{"formula": "Ti3Al", "sg": "P63/mmc", "xc": "r2SCAN", "unit cell volume (8 atoms) [Å³]": 132.5, "volume per atom [Å³]": 16.56}
{"formula": "half-Heusler ErPdSb", "xc": "LAK", "unit cell volume (12 atoms) [Å³]": 290.9}
{"formula": "Ca4AuIn3", "sg": "P4/mmm", "xc": "r2SCAN", "unit cell volume (Z = 1) [Å³]": 215.9, "volume per atom [Å³]": 26.99}
{"formula": "CuFeVO5", "sg": "P-1", "xc": "r2SCAN", "unit cell volume [Å³]": 195.4, "number of formula units Z": 2, "volume per atom [Å³]": 12.21}
{"formula": "LaAsO", "sg": "P2_1/m", "xc": "r2SCAN", "unit cell volume (Z = 4) [Å³]": 262.4}
{"formula": "LaAlGe", "sg": "P-6m2", "xc": "PBEsol", "unit cell volume (Z = 1) [Å³]": 70.23, "volume per atom [Å³]": 23.41}
{"formula": "SnTa2F12", "sg": "P2_13", "xc": "r2SCAN", "unit cell volume [Å³]": 934.8, "number of atoms in the cell": 60, "volume per atom [Å³]": 15.58}
{"formula": "Zr5Re", "sg": "C2/m", "xc": "r2SCAN", "unit cell volume [Å³]": 258.2, "number of formula units Z": 2}
{"formula": "LiAgO2", "sg": "Imm2", "xc": "r2SCAN", "unit cell volume [Å³]": 98.64, "number of atoms in the cell": 8, "volume per atom [Å³]": 12.33}
{"formula": "PtTe2Br6", "sg": "P-1", "xc": "rev-vdW-DF2", "unit cell volume [Å³]": 295.9, "number of atoms in the cell": 9, "volume per atom [Å³]": 32.88}
{"formula": "Ni2AuCuSn4", "sg": "P-31m", "xc": "r²SCAN+rVV10", "unit cell volume [Å³]": 442.8, "number of atoms in the cell": 24}
{"formula": "CaMgTe2", "sg": "R-3m", "xc": "r²SCAN+rVV10", "unit cell volume (hexagonal axes, Z = 3) [Å³]": 346.9}
{"formula": "SrCr3Si", "sg": "P4/nmm", "xc": "r2SCAN", "unit cell volume (10 atoms) [Å³]": 193.3}
{"formula": "ordered MgSn0.5Si0.5O3", "sg": "R3", "xc": "PBE", "unit cell volume (hexagonal axes, 30 atoms) [Å³]": 309.2}
{"formula": "Zr6Fe7", "sg": "R-3m", "xc": "PBEsol", "unit cell volume (hexagonal axes, Z = 3) [Å³]": 589.7, "volume per atom [Å³]": 15.12}
{"formula": "KCu3VS4", "sg": "P-43m", "xc": "PBEsol", "unit cell volume (Z = 1) [Å³]": 184.3, "volume per atom [Å³]": 20.48}